Simulation summary

DFT (r2SCAN) run on Sc2Mg3AgAu2 [P-4m2, tetragonal] (remark: metallic, and in good metals electrons carry most of the heat) finished: B/G ratio = 2.21, speed of longitudinal sound waves = 4.25 km s⁻¹, transverse sound velocity = 2.26 km s⁻¹, mean sound speed = 2.52 km s⁻¹, Debye temperature T_D = 282 K, κ_min = 0.69 W/mK
DFT (r2SCAN) run on Ti2CrPtN [P4/mmm, tetragonal] (remark: metallic, and in good metals electrons carry most of the heat) finished: B/G ratio = 1.78, speed of longitudinal sound waves = 6.30 km s⁻¹, transverse sound velocity = 3.57 km s⁻¹, mean sound speed = 3.97 km s⁻¹, Debye temperature T_D = 501 K, κ_min = 1.3 W/mK
r2SCAN+U run on NiF3 [R-3, rhombohedral] finished: B/G ratio = 1.26, speed of longitudinal sound waves = 5.11 km s⁻¹, transverse sound velocity = 3.17 km s⁻¹, mean sound speed = 3.50 km s⁻¹, Debye temperature T_D = 473 K, κ_min = 1.3 W/mK
DFT (r2SCAN) run on LaRu2Al10 [Cmcm, orthorhombic] (remark: metallic, and in good metals electrons carry most of the heat) finished: B/G ratio = 1.49, speed of longitudinal sound waves = 6.91 km s⁻¹, transverse sound velocity = 4.11 km s⁻¹, mean sound speed = 4.55 km s⁻¹, Debye temperature T_D = 532 K, κ_min = 1.3 W/mK